DFT results

r²SCAN run on Hf3Pt12In in P4/mmm finished: In 5p orbital occupancy per atom = 2.1, occupied In 5p band centre relative to E_F = -4.74 eV
r2SCAN with HSE06 band edges run on zinc-blende gallium monophosphide, O-for-P substitution finished: ZPL energy for hole capture by the 0 charge state = 1.20 eV, luminescence band maximum for radiative capture of a hole by the defect with charge 0 = 1.05 eV
r2SCAN+rVV10 run on a-Ge14Sb22Se64 (remark: a learned potential made the glass; this method failed its lab check; its conductivities tend to be low) finished: k_AF (T = 100 K) = 0.131 W/mK, k_AF (T = 150 K) = 0.139 W/mK, k_AF (T = 200 K) = 0.142 W/mK, k_AF (T = 250 K) = 0.144 W/mK, k_AF (T = 400 K) = 0.146 W/mK, k_AF (T = 500 K) = 0.146 W/mK
r²SCAN run on Ga3AlN4 in Cm, neutral Ga vacancy, site 2a at 0.25 0 0.58, Ga-rich finished: formation energy = 7.5 eV